CaMg14O16V [P4/mmm] was studied in r2SCAN+U, where its E above hull equals 43 meV per atom and its density ρ equals 3.68 g/cm3.
P-type conduction in Cl6Cs2HgPd [I4/mmm] was studied in r2SCAN + SOC (remark: The undoped crystal's own electrons and holes change the coefficient by 10 μV/K or more up to 10¹⁸ per cm³ at 900 K, and the second set's often at heavier doping and lower temperature too. Those values hang on the gap, and on giving electrons and holes the same relaxation time. r2SCAN usually makes a gap too narrow. HSE06 gives these bands a gap of 2.15 eV), where its thermopower S with 1e+18 carriers/cm³ at 300 K equals 588 uV/K, its thermopower S with 1e+19 carriers/cm³ at 300 K equals 390 uV/K, its thermopower S with 1e+20 carriers/cm³ at 300 K equals 202 uV/K and its thermopower S with 1e+21 carriers/cm³ at 300 K equals 81 uV/K.